PET-OMAD-S (machine-learned potential) run on CaGa [Cmcm] finished: minimum optical phonon frequency ω_min at the Γ point (imaginary modes negative) = 106.1 cm⁻¹, average linear thermal expansion coefficient at 300 K = 24.52 ×10⁻⁶ K⁻¹, mode-averaged Grüneisen parameter at T = 300 K = 1.615, C_p at 300 K = 49.82 J/(mol K), entropy at 298.15 K = 77.24 J/(mol K)
DFT-PBEsol run on NaS2Sc [R-3m] finished: minimum optical phonon frequency ω_min at the Γ point (imaginary modes negative) = 142.3 cm⁻¹, average linear thermal expansion coefficient at 300 K = 16.33 ×10⁻⁶ K⁻¹, linear thermal expansion coefficient perpendicular to the c axis at 300 K = 13.21 ×10⁻⁶ K⁻¹, linear thermal expansion coefficient parallel to the c axis at 300 K = 22.57 ×10⁻⁶ K⁻¹, mode-averaged Grüneisen parameter at T = 300 K = 1.406, C_p at 300 K = 93.12 J/(mol K)
DFT-PBEsol run on TiPtSi [F-43m] finished: minimum optical phonon frequency ω_min at the Γ point (imaginary modes negative) = 258.2 cm⁻¹, average linear thermal expansion coefficient at 300 K = 6.319 ×10⁻⁶ K⁻¹, mode-averaged Grüneisen parameter at T = 300 K = 1.543, C_p at 300 K = 67.14 J/(mol K), entropy at 298.15 K = 78.30 J/(mol K)
DFT-PBEsol run on Ga2InP3 [P3m1] finished: minimum optical phonon frequency ω_min at the Γ point (imaginary modes negative) = 56.32 cm⁻¹, average linear thermal expansion coefficient at 300 K = 4.694 ×10⁻⁶ K⁻¹, linear thermal expansion coefficient perpendicular to the c axis at 300 K = 4.893 ×10⁻⁶ K⁻¹, linear thermal expansion coefficient parallel to the c axis at 300 K = 4.296 ×10⁻⁶ K⁻¹, mode-averaged Grüneisen parameter at T = 300 K = 0.639, C_p at 300 K = 133.20 J/(mol K)
DFT-PBEsol run on Ga2AlN3 [P3m1] finished: minimum optical phonon frequency ω_min at the Γ point (imaginary modes negative) = 121.5 cm⁻¹, average linear thermal expansion coefficient at 300 K = 3.539 ×10⁻⁶ K⁻¹, linear thermal expansion coefficient perpendicular to the c axis at 300 K = 3.487 ×10⁻⁶ K⁻¹, linear thermal expansion coefficient parallel to the c axis at 300 K = 3.644 ×10⁻⁶ K⁻¹, mode-averaged Grüneisen parameter at T = 300 K = 0.805, C_p at 300 K = 101.94 J/(mol K)
DFT-PBEsol run on D022 Al3Ta [I4/mmm] finished: minimum optical phonon frequency ω_min at the Γ point (imaginary modes negative) = 162.8 cm⁻¹, average linear thermal expansion coefficient at 300 K = 8.772 ×10⁻⁶ K⁻¹, linear thermal expansion coefficient perpendicular to the c axis at 300 K = 8.403 ×10⁻⁶ K⁻¹, linear thermal expansion coefficient parallel to the c axis at 300 K = 9.511 ×10⁻⁶ K⁻¹, mode-averaged Grüneisen parameter at T = 300 K = 1.561, C_p at 300 K = 89.28 J/(mol K); vs observed: linear thermal expansion coefficient = 11.7 10⁻⁶/K
PET-OMAD-S (machine-learned potential) run on TaN [I41md] finished: minimum optical phonon frequency ω_min at the Γ point (imaginary modes negative) = 136.3 cm⁻¹, average linear thermal expansion coefficient at 300 K = 5.710 ×10⁻⁶ K⁻¹, linear thermal expansion coefficient perpendicular to the c axis at 300 K = 9.408 ×10⁻⁶ K⁻¹, linear thermal expansion coefficient parallel to the c axis at 300 K = -1.685 ×10⁻⁶ K⁻¹, mode-averaged Grüneisen parameter at T = 300 K = 1.768, C_p at 300 K = 38.96 J/(mol K); vs observed: TaN (hcp): linear thermal expansion coefficient = 3.6 10⁻⁶/K; TaN (phase not stated): linear thermal expansion coefficient = 3.6 10⁻⁶/K (294 to 977 K, approximate), linear thermal expansion coefficient = 3.6 10⁻⁶/K (300 to 973 K), heat capacity = 41.87 J/(mol K) (298.15 K)
PET-OMAD-S (machine-learned potential) run on antiperovskite CSc3Sn finished: minimum optical phonon frequency ω_min at the Γ point (imaginary modes negative) = 148.6 cm⁻¹, average linear thermal expansion coefficient at 300 K = 7.877 ×10⁻⁶ K⁻¹, mode-averaged Grüneisen parameter at T = 300 K = 1.229, C_p at 300 K = 108.30 J/(mol K), entropy at 298.15 K = 125.65 J/(mol K)
DFT-PBEsol run on NiBiSe [P213] finished: minimum optical phonon frequency ω_min at the Γ point (imaginary modes negative) = 64.68 cm⁻¹, average linear thermal expansion coefficient at 300 K = 11.62 ×10⁻⁶ K⁻¹, mode-averaged Grüneisen parameter at T = 300 K = 1.657, C_p at 300 K = 74.13 J/(mol K), entropy at 298.15 K = 115.35 J/(mol K)
DFT (LDA) run on BaH2 [Fm-3m] finished: minimum optical phonon frequency ω_min at the Γ point (imaginary modes negative) = 566.9 cm⁻¹, average linear thermal expansion coefficient at 300 K = 8.464 ×10⁻⁶ K⁻¹, mode-averaged Grüneisen parameter at T = 300 K = 0.663, C_p at 300 K = 45.30 J/(mol K), entropy at 298.15 K = 57.96 J/(mol K); vs observed: BaH2 (Pnma): heat capacity = 46 J/(mol K) (298 K); BaH2 (orthorhombic, Pnma): standard entropy = 63 J/(mol K)
DFT-PBEsol run on CuLuS2 [P3m1] finished: minimum optical phonon frequency ω_min at the Γ point (imaginary modes negative) = 87.07 cm⁻¹, average linear thermal expansion coefficient at 300 K = 11.93 ×10⁻⁶ K⁻¹, linear thermal expansion coefficient perpendicular to the c axis at 300 K = 11.95 ×10⁻⁶ K⁻¹, linear thermal expansion coefficient parallel to the c axis at 300 K = 11.89 ×10⁻⁶ K⁻¹, mode-averaged Grüneisen parameter at T = 300 K = 1.572, C_p at 300 K = 93.44 J/(mol K)
DFT-PBEsol run on CaH2 [Fm-3m] finished: minimum optical phonon frequency ω_min at the Γ point (imaginary modes negative) = 693.9 cm⁻¹, average linear thermal expansion coefficient at 300 K = 12.98 ×10⁻⁶ K⁻¹, mode-averaged Grüneisen parameter at T = 300 K = 1.068, C_p at 300 K = 39.27 J/(mol K), entropy at 298.15 K = 36.15 J/(mol K); vs observed: CaH2 (Pnma): heat capacity = 41 J/(mol K) (298.15 K); CaH2 (orthorhombic, Pnma): standard entropy = 42 J/(mol K) (298 K)